Computed values

Crystal & Space group & Case & Method & Remark & Result & experiment \\
\hline
rhombohedral InS2Zr & R-3m & - & r2SCAN+rVV10 & - & reflectivity (450 nm) 45 %; reflectivity (550 nm) 30 %; reflectivity (633 nm) 44 %; reflectivity (650 nm) 48 % & - \\
monoclinic O9SiTi2Y2 & C2/m & - & DFT (r2SCAN) & - & electron density-of-states effective mass 5.0 m0; effective density of states for electrons at T = 300 K 2.8e+20 per cm³; gap to the next-higher conduction band 0.41 eV; hole mass 6.3 m0; m_dh* 13 m0; effective density of states at the valence band edge at 300 K 1.1e+21 per cm³ & - \\
tetragonal BiIn3Te2 & I4/mmm & - & vdW-DF-cx & - & V/N 29.7 Å³/atom & - \\
tetragonal Bi4EuHg2Yb & I4mm & - & r2SCAN+rVV10 & - & formation energy from the elements -0.52 eV/atom & - \\
tetragonal thallium indium selenide & I4/mcm & - & hybrid DFT (HSE06) & - & computed E_g^dir 1.21 eV; computed energy gap including spin-orbit interaction 1.00 eV & smallest direct gap 1.36 eV (TlSe type, single crystal, forbidden direct transition fit, optical absorption), band gap 1.21 eV (single crystal, indirect) \\
amorphous As31Si13Se56 & - & - & r2SCAN+rVV10 & a learned potential made the glass; this method failed its lab check; its conductivities tend to be low & Allen-Feldman thermal conductivity at 100 K 0.125 W/(m·K); Allen-Feldman thermal conductivity at 150 K 0.133 W/(m·K); Allen-Feldman thermal conductivity at 200 K 0.137 W/(m·K); Allen-Feldman thermal conductivity at 250 K 0.139 W/(m·K); Allen-Feldman thermal conductivity at 400 K 0.141 W/(m·K); Allen-Feldman thermal conductivity at 500 K 0.142 W/(m·K) & - \\
cubic SiV & P213 & - & DFT (r2SCAN) & - & V/N 13.1 Å³/atom & - \\
rhombohedral AsGaInP & R3m & - & r2SCAN+rVV10 & - & absolute value of eQV_zz/h at the gallium nucleus 2.76 MHz; highest zero-field quadrupole resonance frequency of the Ga nuclei 1.38 MHz; V_zz(As) 5.12 ×10²¹ V/m²; η_Q(As) 0.00; absolute value of eQV_zz/h at the arsenic nucleus 38.5 MHz; highest zero-field quadrupole resonance frequency of the As nuclei 19.3 MHz & - \\
monoclinic Br32Ga8Ge3Pd & C2/m & - & rev-vdW-DF2 & - & V/N 31.9 Å³/atom & - \\
Tutton salt Tl2Mn(SO4)2·6H2O & - & - & r2SCAN+U+rVV10 & - & 44 component of the elastic stiffness tensor in Voigt notation 8.9 GPa; 55 component of the elastic stiffness tensor in Voigt notation 13.4 GPa; 66 component of the elastic stiffness tensor in Voigt notation 4.7 GPa; 15 component of the elastic stiffness tensor in Voigt notation -6.2 GPa; 25 component of the elastic stiffness tensor in Voigt notation -0.4 GPa; 35 component of the elastic stiffness tensor in Voigt notation -3.3 GPa & - \\
orthorhombic magnesium chromate(VI) & Cmcm & partner: Au(111), face: (0 1 0) & r2SCAN+rVV10 & - & r2SCAN+rVV10 work of adhesion W_ad with Au(111) 0.44 J/m2; r2SCAN+rVV10 wetting ratio with Au(111) 0.18; excess energy per unit area of the interface with gold (111) at the r²SCAN+rVV10 level 1.59 J/m2 & - \\
Co7Ge2 & Cmcm & - & DFT (r2SCAN) & - & net magnetization 1.18 μB per atom & - \\
RbKNa2Bi2Si2O7(CO3)2 & P1 & - & hybrid DFT (HSE06) & - & computed band-gap energy 5.25 eV & - \\
orthorhombic LaS3Sn & Pnma & - & DFT (r2SCAN) & - & average Bader volume per La atom 20.8 Å^3; average Bader volume per Sn atom 17.3 Å^3; average Bader volume per S atom 25.2 Å^3 & - \\
rutile magnesium difluoride & - & Va_F defect, growth conditions giving the lowest defect formation energy & r2SCAN with HSE06 band edges & - & defect formation energy ΔH_D,q (q = +1, E_F = E_V) -5.43 eV; defect formation energy ΔH_D,q (q = 0, E_F = E_V) 1.54 eV; defect formation energy ΔH_D,q (q = -1, E_F = E_V) 9.84 eV & - \\
BeGeAsP & Cc & - & DFT (r2SCAN) & - & 46 component of the elastic stiffness tensor in Voigt notation -0.7 GPa & - \\
hafnium zirconate & Cmmm & Si_Zr defect & r2SCAN with HSE06 band edges & further charges may be stable & emission linewidth at 300 K for electron capture by the +1 charge state 0.71 eV & - \\
tetragonal silver hexafluorotitanate & P42/mnm & F_i defect, growth conditions giving the lowest defect formation energy & r2SCAN with HSE06 band edges & further charges may be stable; Its formation energy is below zero at every Fermi level, so either the crystal takes up this defect in bulk, or a competing phase that would limit it isn't listed & defect formation energy ΔH_D,q (q = 0, E_F = E_V) -0.13 eV; defect formation energy ΔH_D,q (q = -1, E_F = E_V) 1.51 eV & - \\
Ba4Mn2O7 & Cmce & - & hybrid DFT (HSE06) & - & computed E_g^dir 3.20 eV & - \\
monoclinic BaK2O4Pu & P2/m & - & hybrid DFT (HSE06) & - & computed E_g^dir 3.28 eV & - \\
monoclinic Ca2HfO6Sc & P21/c & - & DFT (r2SCAN) & - & absolute value of eQV_zz/h at the scandium nucleus 5.25 MHz; highest zero-field quadrupole resonance frequency of the Sc nuclei 1.02 MHz; V_zz(Hf) 5.85 ×10²¹ V/m²; η_Q(Hf) 0.49; absolute value of eQV_zz/h at the hafnium nucleus 477 MHz; highest zero-field quadrupole resonance frequency of the Hf nuclei 99.7 MHz & - \\
triclinic Ge3ScTe6 & P-1 & temperature: 300 & r2SCAN+rVV10 & - & lattice thermal conductivity along the most conductive direction at 300 K (BTE, r2SCAN) 1.35 W/(m·K); r2SCAN-BTE orientationally averaged lattice thermal conductivity at 300 K in the isotopically pure limit 1.03 W/(m·K); relative weight of four-phonon processes in the scattering of heat-conducting phonons at 300 K (r2SCAN Boltzmann transport) 13.0 %; phonon mean free path at 50% cumulative lattice thermal conductivity at 300 K (BTE, r2SCAN) 37.6 nm; r2SCAN-BTE κ_l ∥ a at 300 K 1.25 W/(m·K); phonon thermal conductivity along b at 300 K from r²SCAN Boltzmann transport calculations 1.31 W/(m·K) & - \\
rhombohedral CoGa4Rh2Sc & R-3m & - & DFT (r2SCAN) & - & modulus of rigidity (G) 49.0 GPa; modulus of elasticity 130 GPa; Poisson's ratio 0.33; density ρ 8.20 g/cm³; incompressibility K 116 GPa; universal anisotropic index 2.6 & - \\
La4Sc & R-3m & at 0.5 GPa & r2SCAN+SOC & - & DOS near E_F (about ±0.2 eV) 1.487 states/eV per atom & - \\